{"formula": "RuCoGa2", "sg": "Fm-3m", "xc": "r2SCAN+rVV10", "volume [Å³ per atom]": 12.5}
{"formula": "MnCoIrAl", "sg": "F-43m", "xc": "r²SCAN", "volume [Å³ per atom]": 13.0}